[r²SCAN] YMgAlGe2 (P3m1): NN Mg–Ge separation = 2.59 Å, NN Al–Ge separation = 2.62 Å, NN Y–Ge separation = 2.97 Å
[r²SCAN] Mg2TiAl5 (I4/mmm): shortest Al–Al bond length = 2.80 Å, shortest Mg–Mg bond length = 2.80 Å, NN Ti–Al separation = 2.80 Å
[r²SCAN] CaRh2O4 (Pnma): NN Rh–O separation = 2.03 Å, NN Ca–O separation = 2.37 Å
[r²SCAN] Zr4AlSi (P4/mcc): shortest Al–Al bond length = 2.69 Å, shortest Si–Si bond length = 2.69 Å, NN Zr–Si separation = 2.83 Å
[r²SCAN] Y2TaPt9 (P4/mmm): shortest Pt–Pt bond length = 2.76 Å, NN Ta–Pt separation = 2.76 Å, NN Y–Pt separation = 2.87 Å
[r²SCAN] ordered Ba0.5Ca0.5Pt (P-6m2): shortest Pt–Pt bond length = 2.66 Å, NN Ca–Pt separation = 3.08 Å, NN Ba–Pt separation = 3.11 Å
[r2SCAN+rVV10] Cs3ThPu2Te6 (C2/m): NN Th–Te separation = 3.15 Å, NN Pu–Te separation = 3.21 Å, NN Cs–Te separation = 3.78 Å
[r²SCAN] Sc6Al2CO (Fm-3m): NN Sc–C separation = 2.21 Å, NN Sc–O separation = 2.23 Å, NN Sc–Al separation = 3.14 Å
[r²SCAN] Rb2YAcO4 (P2/m): NN Y–O separation = 2.31 Å, NN Ac–O separation = 2.51 Å, NN Rb–O separation = 2.92 Å
[r²SCAN] Hf4AuAl3 (Pmm2): shortest Al–Al bond length = 2.62 Å, NN Au–Al separation = 2.62 Å, NN Hf–Al separation = 2.85 Å
[r²SCAN] FeNiAs4 (P2/m): NN Fe–As separation = 2.33 Å, NN Ni–As separation = 2.38 Å
[r²SCAN] La4NiSn8 (Pmm2): NN Ni–Sn separation = 2.52 Å, shortest Sn–Sn bond length = 2.91 Å, NN La–Sn separation = 3.31 Å
[r²SCAN] Sc2ZrNiCu2Al3 (Amm2): NN Ni–Al separation = 2.50 Å, NN Cu–Al separation = 2.55 Å, NN Sc–Ni separation = 2.70 Å, NN Zr–Ni separation = 2.71 Å
[r2SCAN+rVV10] C10H12MnO4P (P-1): NN H–C separation = 1.09 Å, NN C–O separation = 1.15 Å, NN H–P separation = 1.42 Å, NN Mn–C separation = 1.80 Å
[r2SCAN+U] Lu3Ti4O12 (Pnma): NN Ti–O separation = 1.82 Å, NN Lu–O separation = 2.17 Å
[r²SCAN] Nd5Ru19P12 (P-62m): NN Ru–P separation = 2.25 Å, NN Nd–P separation = 3.00 Å, NN Nd–Ru separation = 3.06 Å
[r²SCAN] CsAu (Cmcm): shortest Au–Au bond length = 2.94 Å, NN Cs–Au separation = 3.60 Å
[r²SCAN] Y3ScO6 (R-3): NN Sc–O separation = 2.10 Å, NN Y–O separation = 2.22 Å
[r2SCAN+U] NaTlUCl6 (P-31c): NN U–Cl separation = 2.64 Å, NN Na–Cl separation = 2.81 Å, NN Tl–Cl separation = 3.21 Å
[r²SCAN] Sc2GaGe (Amm2): NN Ga–Ge separation = 2.55 Å, NN Sc–Ga separation = 2.80 Å, NN Sc–Ge separation = 2.82 Å
[r²SCAN] CoP (Cmc21): NN Co–P separation = 2.15 Å
[r²SCAN] Rh3CuGa4 (I4/mmm): NN Rh–Ga separation = 2.52 Å, NN Cu–Ga separation = 2.63 Å
[r²SCAN] Sr2Ir4AlSi3 (P-4m2): NN Ir–Si separation = 2.42 Å, NN Ir–Al separation = 2.48 Å, NN Sr–Ir separation = 3.19 Å
[r²SCAN] Ti2FeCu (P4/mmm): NN Ti–Fe separation = 2.59 Å, NN Ti–Cu separation = 2.66 Å
[r2SCAN+rVV10] Rb2K5O2I3 (I4/mmm): NN K–O separation = 2.63 Å, NN Rb–O separation = 2.68 Å, NN K–I separation = 3.66 Å
[r²SCAN] Nb6W5Mo (Immm): NN Nb–Mo separation = 2.79 Å, NN Nb–W separation = 2.79 Å
[r2SCAN+rVV10] BaCu2GeSe4 (P3121): NN Ge–Se separation = 2.38 Å, NN Cu–Se separation = 2.42 Å, NN Ba–Se separation = 3.30 Å
[r2SCAN+rVV10] PtSeS (C2/m): NN Pt–S separation = 2.38 Å, NN Pt–Se separation = 2.50 Å
[r²SCAN] Ca2La3Ge3 (P63/mcm): NN La–Ge separation = 3.04 Å, NN Ca–Ge separation = 3.28 Å
[r2SCAN+rVV10] Ag3PtBr2Cl6 (C2/m): NN Pt–Cl separation = 2.33 Å, NN Ag–Br separation = 2.63 Å
[r2SCAN+rVV10] ordered Rb0.5K0.5Cl3 (P2/m): shortest Cl–Cl bond length = 2.29 Å, NN K–Cl separation = 3.23 Å, NN Rb–Cl separation = 3.24 Å
[r²SCAN] LaCuS2 (P21/c): NN Cu–S separation = 2.33 Å, NN La–S separation = 2.87 Å